Calculated properties

At the DD-RSH-CAM level, CaAl2O4 [P21/m] shows an offset of the lowest direct gap above the band gap calculated with DD-RSH-CAM of 0.00 eV.

At the r2SCAN+U level, BiFe$_2$PaO$_8$ [I$\bar{4}$m2] shows a density of states at the Fermi level of 0.066 per eV per atom.

At the r2SCAN+D4 level, the point defect $\mathrm{In_{Mg}}$ (next to 4 Se) in MgCdSSe [P3m1] (1 in every 8 substituted) shows a calculated largest eigenvalue gap in the neighborhood of the Fermi level of 1.832 eV and a calculated energy gap between occupied and unoccupied states of 0.000 eV.

At the r2SCAN level, spinel Cu$_2$GeO$_4$ (at T = 600 K) shows a median heat-carrier speed in the most thermally conductive direction of 2.8 km s⁻¹ and a median lifetime of the phonons responsible for heat conduction along the easiest heat-flow direction of 7.5 ps.

At the B3LYP level, W$_{10}$O$_{29}$ [P2/m] shows a spin moment per W atom of 0.00 μ_B.

At the SevenNet-l3i5 (machine-learned potential) level, CuZnO$_2$ [P3m1] shows a formation energy of -0.87 eV/atom.

At the r2SCAN level, ZrFe$_2$Al$_5$ [Cmme] shows a V$_{zz}$(Zr) of -0.71 ×10²¹ V/m², a η of the EFG at Zr of 0.56, a Zr NQCC (absolute value) of 3.01 MHz, a maximum zirconium nuclear quadrupole resonance (NQR) frequency of 0.857 MHz, a V$_{zz}$(Fe) of -1.26 ×10²¹ V/m² and a η of the EFG at Fe of 0.30.

According to r2SCAN, Pr$_3$Mn$_4$Sn$_4$ [Immm] has an elastic tensor component C$_{11}$ of 133 GPa, an elastic tensor component C$_{12}$ of 50.6 GPa, an elastic tensor component C$_{13}$ of 37.1 GPa, an elastic tensor component C$_{22}$ of 109 GPa, an elastic tensor component C$_{23}$ of 31.9 GPa and an elastic tensor component C$_{33}$ of 142 GPa.

According to r2SCAN, Ra2PbO4 [I4/mmm] (at 300 K) has a phonon thermal conductivity (κ$_{ph}$) of 2.7 W m-1 K-1, a lattice thermal conductivity without isotope scattering of 2.7 W m-1 K-1, a lattice contribution to the thermal conductivity with 100 nm grains of 2.0 W m-1 K-1, a phononic thermal diffusivity of 1.4 mm²/s, an isochoric volumetric heat capacity of 1.97 MJ/(m³ K) and a heat-capacity-weighted phonon–phonon linewidth in per cent of frequency of 4.9.

At the r2SCAN with the coupling to phonons level, ScSe [P63/mmc] shows a r2SCAN electronic specific heat coefficient γ, including any spin-orbit correction of 3.10 mJ/(mol K²).

According to HSE06, RhPS$_4$ [P$\bar{1}$] has an optical permittivity ε$_{opt}$ of 6.33, an index of refraction of 2.52, an optical birefringence of 1.004, a below-gap reflectance of 0.186 and an electronic polarizability of 19.7 Å³ per formula unit.

According to r2SCAN, SrErCuS3 [Cmcm] has an elastic tensor component C$_{11}$ of 147 GPa, an elastic tensor component C$_{12}$ of 39.6 GPa, an elastic tensor component C$_{13}$ of 26.3 GPa, an elastic tensor component C$_{22}$ of 95.9 GPa, an elastic tensor component C$_{23}$ of 34.3 GPa and an elastic tensor component C$_{33}$ of 123 GPa.